DFT results

DFT (r2SCAN) predicts that HgGaAlS3Se [P1] (-3% biaxial strain in the (010) plane, other dimensions held) has a min. optical phonon freq. at Γ (imag. as negative) of 53.26 cm-1, an average ε∞ of 6.194 and an orientationally averaged refractive index in the long-wavelength limit of 2.489.

r2SCAN+rVV10 shifted to the HSE06 gap predicts that K2LiAgCl4 [Imma, #74] has a refractive index n along [100] at λ = 589 nm of 1.71, an index of refraction along b at a wavelength of 589 nm of 1.72 and a real part of the refractive index for E ∥ c at 589 nm of 1.71.

DFT (r2SCAN) gives Fe6PdPt3 [P21/m, #11] a shortest Fe–Fe distance of 2.45 Å, a nearest-neighbour bond length d(Fe–Pt) of 2.54 Å and a nearest-neighbour bond length d(Fe–Pd) of 2.64 Å.

DFT (r2SCAN) predicts that a (11-20) slab of KMnVF6 [P312, #149] (slab thickness = 10.9 Å) (remark: doubtful) has a γ_surf of 0.4 J/m².

DD-RSH-CAM predicts that the point defect Li_{Hf} in hafnia (HfO2) [Pca21, #29] (remark: further charges may be stable) has a charge-state transition level (2+/1+) referenced to the VBM of 1.27 eV, a charge-state transition level (2+/1+) under the CBM of 5.92 eV, a charge-state transition level (1+/0) referenced to the VBM of 1.55 eV, a charge-state transition level (1+/0) under the CBM of 5.64 eV, a charge-state transition level (0/1-) referenced to the VBM of 1.84 eV and a charge-state transition level (0/1-) under the CBM of 5.34 eV.

r2SCAN+rVV10 gives the cubic Laves phase ZrW2(110)/monoclinic Cu2GeS3(010) interface a shortest interatomic distance across the interface of 2.31 Å and an interfacial dipole energy of -0.62 eV.

r2SCAN+U gives Ba2V(BO3)2 [C2/m, #12] a mean atomic spin moment of vanadium including its induced spin density of 3 Bohr magnetons.

hybrid DFT (HSE06) gives Li3AlSiO4(CO3) [P-1, #2] a volume of 10 Å³ per atom.

r2SCAN+rVV10 with HSE06 band edges predicts that fcc Au(111) on a scheelite-type ZrGeO4(103) substrate, lattice match 3 (remark: this method failed a lab check: a barrier's change between two metals on one substrate) has a Schottky barrier to the conduction band of 3.10 eV and a Schottky barrier to the valence band of 2.72 eV.

DFT (r2SCAN) gives CeIr2Ge2 [P4/nmm, #129] a ratio of absorption cross-section to particle volume for a small sphere suspended in water at wavelengths of 400 to 700 nm of 16 μm²/μm³ and a ratio of absorption cross-section to particle volume for a small sphere suspended in water at wavelengths of 700 to 1350 nm of 5.5 μm²/μm³.

r2SCAN+rVV10 shifted to the HSE06 gap predicts that K2SiAs2 [Ibam, #72] has a computed absorption onset relative to the band gap of 0.43 eV, an E_onset (direct absorption, α = 10/μm) of 3.13 eV, a coefficient of direct absorption for 589 nm light of 0.59 per μm and an ideal PCE at 0.5 μm absorber thickness (direct transitions only) of 14.5 %.

r2SCAN+U gives (NH4)2NaFeF6 [Fm-3m] a ΔE_hull of 5 meV atom⁻¹ and a ρ_calc of 2.45 g/cc.